Computed values

Formula & Symmetry & Case & Method & Remark & Result & experimental value \\
\hline
BaHg2Tl6 & P-31m & wavelength: 633, thickness: 10 & r2SCAN meta-GGA & - & lowest plasma energy ħω_p over all polarisations 4.48 eV; ratio of the second-largest to the largest principal plasma energy 1; optical reflectivity at a wavelength of 633 nm 77 %; negative of the ratio of the real to the imaginary part of the permittivity at 633 nm 1.21; CIE L* 90; a* (+ red, − green) 0.00 & - \\
monoclinic WICl$_{2}$ & C2 & - & r2SCAN+U+rVV10 & - & site magnetic moment (max.) 1.90 μ_B; magnetization 0.00 T; E(lowest non-FM order) − E(FM) -34 meV per magnetic atom & - \\
Fe3Ni2 & - & (0001) film, about 8 Å thick ({111} on the underlying cubic axes), with W for the outermost Fe & DFT (PBE) & - & D(E) averaged from about 0.2 eV below to about 0.2 eV above E$_{F}$ 1.122 states/eV per atom; spin polarisation of the electronic states near the Fermi level -19.60 %; max. atomic spin moment m$_{s}$ 2.452 μ_B & - \\
orthorhombic Sr$_{2}$I$_{3}$Br & Pmc2$_{1}$ & - & r2SCAN+rVV10 & - & ΔH$_{f}$ -2.05 eV/atom & - \\
PNH3Cl3 & P-1 & - & r2SCAN+D4 & - & computed E$_{g}$ 3.60 eV & - \\
(NO2)ClF4 & I4/mcm & - & r2SCAN+D4 & - & crystal density 2.33 g cm⁻³; E$_{compound}$ − E$_{competing}$ phases 40 meV atom⁻¹ & - \\
rhombohedral zinc platinum oxide ZnPtO$_{3}$ & R-3 & - & r2SCAN meta-GGA & - & crystal density 9.44 g cm⁻³; E$_{coh}$ 4.15 eV/atom & - \\
TiMnSi & P-62m & no spin & r2SCAN meta-GGA & - & computed E$_{g}$ 0.00 eV & - \\
tetragonal palladium cadmium silicide Pd$_{5}$Cd$_{4}$Si & P4/mmm & - & r2SCAN meta-GGA & - & average 700–1350 nm optical absorption per particle volume for a small spherical nanoparticle in water 4.2 μm² per μm³; average 400–700 nm optical absorption per particle volume for a small spherical nanoparticle in water 28.1 μm² per μm³ & - \\
orthorhombic samarium nickel oxide & Pnma & - & DFT (PBE) & - & ΔH$_{f}$ -2.13 eV/atom & - \\
LiHS & Ama2 & - & r2SCAN+rVV10 & - & crystal density 1.44 g cm⁻³; E$_{compound}$ − E$_{competing}$ phases -27 meV atom⁻¹; E$_{coh}$ 3.21 eV/atom & LiHS (P42/mmc): density 1.38 g/cm³ \\
Li2PbGeO4 & I-42m & - & r2SCAN meta-GGA & - & maximum electromechanical coupling coefficient k_t² 4.8 %; maximum longitudinal piezoelectric stress coefficient 1.47 C/m2; maximum effective transverse piezoelectric coefficient e$_{31}$,f 3.31 C/m2; maximum energy harvesting figure of merit e$_{31}$,f²/ε 29.6 GPa; hydrostatic piezoelectric charge coefficient 0.0 pC/N; highest piezoelectric coupling k² for thickness-shear vibration 52.0 % & - \\
cubic GaB$_{3}$As$_{4}$ & P-43m & - & DFT-LDA & - & cell volume per atom 15.4 Å³/atom & - \\
trigonal indium aluminum nitride In$_{2}$AlN$_{3}$ & P-3m1 & -2.4% uniaxial strain along [0001] & DFT (PBEsol) & - & cell volume per atom 11.0 Å³/atom & - \\
bcc molybdenum & - & at 7.5 GPa & r2SCAN meta-GGA & - & bulk resistivity at room temperature 4.9 μΩ-cm & Mo (Im-3m) at ambient pressure: resistivity 5.2 μΩ cm (bulk) \\
tetragonal intermetallic Al$_{2}$Pt & I4/mmm & - & rVV10 & - & D(E) averaged from about 0.2 eV below to about 0.2 eV above E$_{F}$ 0.250 states/eV per atom; average Fermi velocity 9.507 10⁵ m/s & - \\
NaH & Fm-3m & - & DFT (PBEsol) & - & Hill shear modulus 20.41 GPa; Young's modulus E in the Hill approximation 47.75 GPa; c$_{11}$ 47.54 GPa; c$_{12}$ 12.40 GPa; c$_{44}$ 22.56 GPa; Voigt-Reuss-Hill Poisson ratio ν$_{VRH}$ 0.170 & - \\
trigonal lithium lutetium telluride LiLuTe$_{2}$ & P-3m1 & - & HSE06 hybrid DFT & - & computed E$_{g}$ 1.63 eV & - \\
orthorhombic potassium chromium iridium phosphide K$_{2}$CrIr$_{3}$P$_{4}$ & C222 & - & r2SCAN meta-GGA & - & crystal density 6.76 g cm⁻³; E$_{compound}$ − E$_{competing}$ phases 14 meV atom⁻¹; E$_{coh}$ 4.68 eV/atom; D(E$_{F}$) 0.24 per eV per atom & - \\
trigonal Y$_{2}$CH$_{2}$ & P-3m1 & - & HSE06+D3 & - & crystal density 4.76 g cm⁻³ & - \\
cubic intermetallic WReRuGa & F-43m & - & DFT (PBE) & - & crystal density 15.16 g cm⁻³; E$_{compound}$ − E$_{competing}$ phases 124 meV atom⁻¹; E$_{coh}$ 6.45 eV/atom; D(E$_{F}$) 0.20 per eV per atom & - \\
monoclinic sodium manganese fluoride NaMnF$_{5}$ & C2/c & - & HSE06 hybrid DFT & - & HSE06 band gap reduction on ferromagnetic spin alignment 0.69 eV; E$_{g}$ (HSE06, FM) 3.27 eV & - \\
orthorhombic Ni$_{2}$TbB$_{5}$C & Imm2 & - & r2SCAN meta-GGA & - & ΔH$_{f}$ -0.26 eV/atom & - \\
AcGa2 & P6/mmm & - & r2SCAN meta-GGA & - & bulk resistivity at room temperature 53.4 μΩ-cm & - \\
tetragonal MgBa$_{2}$Ge$_{2}$O$_{7}$ & P-42$_{1}$m & - & r2SCAN meta-GGA & - & magnetization M 0.00 μB per atom & - \\
orthorhombic copper vanadium selenide CuVSe$_{3}$ & Pnma & - & r2SCAN+D4 & - & crystal density 5.80 g cm⁻³; E$_{compound}$ − E$_{competing}$ phases 64 meV atom⁻¹; D(E$_{F}$) 0.17 per eV per atom & - \\
Hf3C2N & Immm & (010) surface, 9.1 Å film & AM05 & - & workfunction 3.04 eV & - \\
trigonal HfTeSe & P3m1 & - & optB86b-vdW & - & crystal density 7.66 g cm⁻³; E$_{compound}$ − E$_{competing}$ phases 11 meV atom⁻¹; D(E$_{F}$) 0.23 per eV per atom & - \\
tetrataenite (NiFe) & - & - & DFT (PBE) & doubtful: the cell and its end members may not have kept one structure & mixing energy relative to Ni and Fe in the Fm-3m structure -138.8 meV atom⁻¹ & - \\
rhombohedral Hg$_{4}$CdS$_{4}$Te & R3m & - & MACE-MPA-0 (machine-learned potential) & - & Hill shear modulus 13.71 GPa; Young's modulus E in the Hill approximation 37.19 GPa; c$_{11}$ 61.03 GPa; c$_{12}$ 36.21 GPa; c$_{13}$ 29.80 GPa; c$_{33}$ 76.09 GPa & - \\
trigonal Ga$_{2}$GeSe$_{2}$ & P3m1 & - & r2SCAN with spin-orbit coupling & - & VBM spin splitting (r2SCAN) 0.000 meV; r2SCAN Rashba coefficient α$_{R}$ at the valence band maximum 0.00 eV Å; conduction-band-edge spin splitting calculated with r²SCAN 0.000 meV; α$_{R}$ (CBM, r2SCAN) 0.03 eV Å; valence-band-edge valley splitting calculated with r²SCAN 0.000 meV & - \\
monoclinic Sn$_{2}$S$_{3}$Se & Cm & 2D sheet, 3 layers & PET-MAD-S 1.6+D3(BJ) (machine-learned potential) & - & cleaving energy 0.31 J m-2 & - \\